Calculated properties

Ba2ScFeO6 (space group Fm-3m) by LC-ωPBE (remark: not the ground state) => magnetic moment 3.0 μB/formula unit
SrRhF6 (space group R-3, no. 148) by r²SCAN (remark: the magnetic order is undecided) => magnetic moment 1.00 μB/formula unit
LaNiGe (space group Pnma, no. 62) by r²SCAN => magnetic moment 0.00 μB/formula unit
MnFe5P (space group P4/mmm) by AM05 (remark: doubtful; another spin order may be lower) => magnetic moment 4.83 μB/formula unit
PtBe4Al (space group F-43m, no. 216) by r²SCAN => magnetic moment 0.00 μB/formula unit
TlAcSe2 (space group Amm2, no. 38) by HSEsol => magnetic moment 0.00 μB/formula unit
Li2Ti2NiPdIn2 (space group P-4m2, no. 115) by r²SCAN => magnetic moment 0.00 μB/formula unit
Cr3Fe3GeAs2 (space group P-62m) by r²SCAN (remark: doubtful: it relaxed to a cell whose proportions differ from the given one's by over 8%; other calculations of this phase find no net moment) => magnetic moment 16.51 μB/formula unit